{"formula": "ZnGa2Te3S", "sg": "P1", "xc": "HSE06 + SOC", "ratio of electrical conductivity to relaxation time along the highest-conductivity axis at 900 K without doping [×10¹⁸ per Ω m s]": 0.00017, "second-largest principal value of intrinsic σ/τ at 900 K [×10¹⁸ per Ω m s]": 0.00014, "undoped σ/τ along the least conducting axis at 900 K [×10¹⁸ per Ω m s]": 5.8e-05}
{"formula": "Pd3S", "sg": "Cmcm", "case": "+1.5% [100] uniaxial strain", "xc": "v2-sregTM", "density of states within about 0.2 eV of the Fermi energy [states/eV per atom]": 0.397}